Calculated properties

intermetallic SmRu$_{2}$ (Fd$\bar{3}$m) | r2SCAN | closest Ru–Ru contact distance: 2.68 Å | distance between the nearest samarium and ruthenium atoms: 3.14 Å
In3Ga3Sn (P63/m) | r2SCAN | real permittivity ε′ at 633 nm: -49 | dielectric loss factor ε″ at 633 nm wavelength: 17
HfSeS (P2$_{1}$/m) | r2SCAN+rVV10 | shear modulus: 25.1 GPa | elastic modulus (E): 60.9 GPa | Poisson's ratio σ: 0.21 | ρ: 6.69 g/cm^3 | bulk modulus: 27.2 GPa | elastic anisotropy index Aᵁ: 5.0
K$_{2}$Na$_{2}$Eu$_{4}$Ta$_{2}$O$_{13}$ (C2/c) | r2SCAN shifted to the HSE06 gap | direct absorption onset at α = 1 μm⁻¹: 3.25 eV | computed offset of the absorption onset above the band gap: 0.00 eV | direct absorption onset at α = 10 μm⁻¹: 3.59 eV | direct-transition absorption coefficient α(589 nm): 0.00 per μm | theoretical maximum power conversion efficiency of a 0.5 μm thick solar cell from direct absorption: 2.5 %
a-Ga$_{40}$O$_{60}$, Mo incorporated on the Ga site | HSE06 (remark: this method failed its lab check; a learned potential made the glass) | standard deviation over sites of the +3/+2 transition level above the valence band edge: 0.40 eV | standard deviation over sites of the +2/+1 transition level above the valence band edge: 0.40 eV | standard deviation over sites of the +1/0 transition level above the valence band edge: 0.11 eV
hafnium oxide (HfO$_{2}$) (Pca2$_{1}$), N interstitial defect | r2SCAN with HSE06 band edges (remark: further charges may be stable) | ε(3+/2+) − E$_{v}$: 1.18 eV | E$_{c}$ − ε(3+/2+): 4.90 eV | ε(2+/1+) − E$_{v}$: 1.28 eV | E$_{c}$ − ε(2+/1+): 4.80 eV | ε(1+/0) − E$_{v}$: 2.00 eV | E$_{c}$ − ε(1+/0): 4.08 eV
Tl2SiS3 (P-1) | r2SCAN+rVV10 | average Tl vibrational frequency ω$_{av}$: 42 1/cm | average Si vibrational frequency ω$_{av}$: 385 1/cm | average S vibrational frequency ω$_{av}$: 225 1/cm
La$_{2}$RhIrAs$_{2}$O$_{2}$ (P$\bar{4}$m2) | r2SCAN | shear modulus: 51.8 GPa | elastic modulus (E): 133 GPa | Poisson's ratio σ: 0.29 | ρ: 8.62 g/cm^3 | bulk modulus: 103 GPa | elastic anisotropy index Aᵁ: 0.63